Simulation summary

AlScCaSiO₆ (#5) | DFT (r2SCAN) (remark: signs depend on the cell's orientation) | second-harmonic coefficient (d23): -0.43 pm/V | second-harmonic coefficient (d22): -0.23 pm/V | second-harmonic coefficient (d14): -0.16 pm/V | second-harmonic coefficient (d16): 0.05 pm/V
WSr₃N₄ (#31) | DFT (r2SCAN) (remark: signs depend on the cell's orientation) | second-harmonic coefficient (d33): -10.1 pm/V | second-harmonic coefficient (d31): 5.90 pm/V | second-harmonic coefficient (d32): 5.62 pm/V
Cd₂HgSeS₂ (#36) | DFT (r2SCAN) (remark: signs depend on the cell's orientation) | second-harmonic coefficient (d33): -35.7 pm/V | second-harmonic coefficient (d32): 19.0 pm/V | second-harmonic coefficient (d31): 18.5 pm/V
BiSr₄PO (#107) | DFT (r2SCAN) (remark: signs depend on the cell's orientation) | second-harmonic coefficient (d33): 9.35 pm/V | second-harmonic coefficient (d31): -6.15 pm/V
InBa₂SbS₅ (#36) | DFT (r2SCAN) (remark: signs depend on the cell's orientation) | second-harmonic coefficient (d32): 5.27 pm/V | second-harmonic coefficient (d33): 4.29 pm/V | second-harmonic coefficient (d31): 2.63 pm/V
La4O4Se2S (Amm2) | DFT (r2SCAN) (remark: signs depend on the cell's orientation) | second-harmonic coefficient (d31): -32.6 pm/V | second-harmonic coefficient (d33): -1.73 pm/V | second-harmonic coefficient (d32): 0.50 pm/V
SnPtO₄ (#109) | DFT (r2SCAN) (remark: signs depend on the cell's orientation) | second-harmonic coefficient (d33): 43.1 pm/V | second-harmonic coefficient (d31): 27.8 pm/V
Cu₂AgPS₄ (#121) | DFT (r2SCAN) (remark: signs depend on the cell's orientation) | second-harmonic coefficient (d14): -25.5 pm/V
Al2GeS (I-42d) | DFT (r2SCAN) (remark: signs depend on the cell's orientation) | second-harmonic coefficient (d14): -34.1 pm/V